Calculated properties

formula, symmetry, case, method, result
Rb2LiCoH6, "P-3m1, trigonal", at 300 K, r2SCAN meta-GGA, "median phonon group velocity (heat-carrying modes, κ_max direction) 3.7 km/s; median phonon scattering time for heat-carrying modes in the direction of best heat conduction 3.5 ps"
2H-WTe2, -, at 600 K, r2SCAN+rVV10, "median phonon group velocity (heat-carrying modes, κ_max direction) 1.7 km/s; median phonon scattering time for heat-carrying modes in the direction of best heat conduction 22 ps"
BaBOF3, P21/c, at 600 K, r2SCAN meta-GGA, "median phonon group velocity (heat-carrying modes, κ_max direction) 2.2 km/s; median phonon scattering time for heat-carrying modes in the direction of best heat conduction 0.56 ps"
MnHfSe4, "P2/m, monoclinic", at 600 K, r2SCAN+rVV10, "median phonon group velocity (heat-carrying modes, κ_max direction) 1.8 km/s; median phonon scattering time for heat-carrying modes in the direction of best heat conduction 7.8 ps"
NdBi2O4Br, "P4/mmm, tetragonal", at 600 K, r2SCAN meta-GGA, "median phonon group velocity (heat-carrying modes, κ_max direction) 1.9 km/s; median phonon scattering time for heat-carrying modes in the direction of best heat conduction 6.1 ps"
CoP2O6, C2/c, at 300 K, r2SCAN+U, median velocity of the phonons responsible for heat conduction 2.8 km/s
CoPdTeO6, "P-31c, trigonal", at 300 K, r2SCAN+U, median speed of heat-carrying phonons along the lowest-κ direction 2.2 km/s; κ-weighted median phonon lifetime for transport along the least conductive direction 16 ps
NaScS2, "R-3m, rhombohedral", at 600 K, r2SCAN meta-GGA, median speed of heat-carrying phonons along the lowest-κ direction 2.0 km/s; κ-weighted median phonon lifetime for transport along the least conductive direction 2.6 ps
LiBeN, "P21/c, monoclinic", at 600 K, r2SCAN meta-GGA, "median phonon group velocity (heat-carrying modes, κ_max direction) 4.6 km/s; median phonon scattering time for heat-carrying modes in the direction of best heat conduction 1.4 ps"
BaNiTeO6, "P312, trigonal", at 300 K, r2SCAN+U, "median phonon group velocity (heat-carrying modes, κ_max direction) 2.0 km/s; median phonon scattering time for heat-carrying modes in the direction of best heat conduction 11 ps"
Yb(OH)2Cl, "P21/m, monoclinic", at 300 K, r2SCAN+rVV10, "median phonon group velocity (heat-carrying modes, κ_max direction) 1.8 km/s; median phonon scattering time for heat-carrying modes in the direction of best heat conduction 6.3 ps"
MgMnTeO6, "P312, trigonal", at 600 K, r2SCAN+U, "median phonon group velocity (heat-carrying modes, κ_max direction) 3.0 km/s; median phonon scattering time for heat-carrying modes in the direction of best heat conduction 4.5 ps"
YAlSe3, "Cmc21, orthorhombic", at 300 K, r2SCAN+rVV10, "median phonon group velocity (heat-carrying modes, κ_max direction) 1.8 km/s; median phonon scattering time for heat-carrying modes in the direction of best heat conduction 19 ps"
CsV3O8, "P21/m, monoclinic", at 300 K, r2SCAN meta-GGA, median speed of heat-carrying phonons along the lowest-κ direction 1.4 km/s; κ-weighted median phonon lifetime for transport along the least conductive direction 10 ps
RaFe2Se4, "I4/m, tetragonal", at 300 K, r2SCAN+rVV10, "median phonon group velocity (heat-carrying modes, κ_max direction) 1.4 km/s; median phonon scattering time for heat-carrying modes in the direction of best heat conduction 2.8 ps"
SrCaGaGeN, "P21/m, monoclinic", at 300 K, r2SCAN meta-GGA, median speed of heat-carrying phonons along the lowest-κ direction 1.9 km/s; κ-weighted median phonon lifetime for transport along the least conductive direction 17 ps
FeP3O11, "C2/c, monoclinic", at 600 K, r2SCAN+U, "median phonon group velocity (heat-carrying modes, κ_max direction) 2.4 km/s; median phonon scattering time for heat-carrying modes in the direction of best heat conduction 3.4 ps"
Na2NpPuN4, "P2/m, monoclinic", at 300 K, r2SCAN meta-GGA, "median phonon group velocity (heat-carrying modes, κ_max direction) 2.6 km/s; median phonon scattering time for heat-carrying modes in the direction of best heat conduction 5.8 ps"
Ca2PtO4, Pbam, at 300 K, r2SCAN meta-GGA, median speed of heat-carrying phonons along the lowest-κ direction 2.0 km/s; κ-weighted median phonon lifetime for transport along the least conductive direction 10 ps
behoite (Be(OH)2), -, at 300 K, r2SCAN meta-GGA, median velocity of the phonons responsible for heat conduction 4.0 km/s
V(SO4)2, "C2/m, monoclinic", at 300 K, r2SCAN+U+rVV10, "median phonon group velocity (heat-carrying modes, κ_max direction) 3.6 km/s"
SrAl2S4, Cccm, at 600 K, r2SCAN meta-GGA, "median phonon group velocity (heat-carrying modes, κ_max direction) 3.0 km/s; median phonon scattering time for heat-carrying modes in the direction of best heat conduction 1.8 ps"
CaNi2O3(O2), "Pmmn, orthorhombic", at 600 K, r2SCAN+U, "median phonon group velocity (heat-carrying modes, κ_max direction) 3.3 km/s; median phonon scattering time for heat-carrying modes in the direction of best heat conduction 11 ps"
BeO, "P63/m, hexagonal", at 300 K, r2SCAN meta-GGA, median speed of heat-carrying phonons along the lowest-κ direction 5.0 km/s; κ-weighted median phonon lifetime for transport along the least conductive direction 33 ps